| Compound | Space group | Functional | Result |
|---|---|---|---|
| InCo6As4 | P-6m2, No. 187 | r2SCAN | average volume of cobalt atoms by Bader partitioning 11.1 Å^3; average volume of indium atoms by Bader partitioning 15.9 Å^3; average volume of arsenic atoms by Bader partitioning 15.6 Å^3 |
| CuHf4C3 | P63/mmc, No. 194 | r2SCAN | average volume of hafnium atoms by Bader partitioning 12.2 Å^3; average volume of copper atoms by Bader partitioning 20.9 Å^3; average volume of carbon atoms by Bader partitioning 13.9 Å^3 |
| YAsTe | Pnma, No. 62 | r2SCAN+rVV10 | average volume of yttrium atoms by Bader partitioning 15.5 Å^3; average volume of arsenic atoms by Bader partitioning 24.8 Å^3; average volume of tellurium atoms by Bader partitioning 35.0 Å^3 |
| Cr3Si-type HgTi3 | - | r2SCAN | average volume of titanium atoms by Bader partitioning 13.7 Å^3; average volume of mercury atoms by Bader partitioning 28.1 Å^3 |
| C20H14F4O4 | P-1, No. 2 | r2SCAN+rVV10 | average volume of carbon atoms by Bader partitioning 9.3 Å^3; average volume of hydrogen atoms by Bader partitioning 5.7 Å^3; average volume of oxygen atoms by Bader partitioning 15.2 Å^3; average volume of fluorine atoms by Bader partitioning 16.4 Å^3 |
| Sn3IrNb12 | Pmmm, No. 47 | r2SCAN | average volume of niobium atoms by Bader partitioning 16.7 Å^3; average volume of iridium atoms by Bader partitioning 23.8 Å^3; average volume of tin atoms by Bader partitioning 22.2 Å^3 |
| Tm15S22 | C2/m | r2SCAN | average volume of thulium atoms by Bader partitioning 14.4 Å^3; average volume of sulfur atoms by Bader partitioning 27.5 Å^3 |
| ZnTiMg14 | P-6m2, No. 187 | r2SCAN | average volume of magnesium atoms by Bader partitioning 16.6 Å^3; average volume of titanium atoms by Bader partitioning 66.8 Å^3; average volume of zinc atoms by Bader partitioning 41.4 Å^3 |
| RaClF | P4/nmm, No. 129 | r2SCAN+rVV10 | average volume of radium atoms by Bader partitioning 27.9 Å^3; average volume of chlorine atoms by Bader partitioning 32.4 Å^3; average volume of fluorine atoms by Bader partitioning 14.5 Å^3 |
| PtInGe | C2/m | r2SCAN | average volume of platinum atoms by Bader partitioning 22.3 Å^3; average volume of indium atoms by Bader partitioning 18.1 Å^3; average volume of germanium atoms by Bader partitioning 16.5 Å^3 |
| tantalum tetratelluride | P4/ncc, No. 130 | r2SCAN+rVV10 | average volume of tantalum atoms by Bader partitioning 15.1 Å^3; average volume of tellurium atoms by Bader partitioning 33.2 Å^3 |
| V2NbB6 | P6/mmm, No. 191 | r2SCAN | average volume of niobium atoms by Bader partitioning 10.7 Å^3; average volume of vanadium atoms by Bader partitioning 8.3 Å^3; average volume of boron atoms by Bader partitioning 7.9 Å^3 |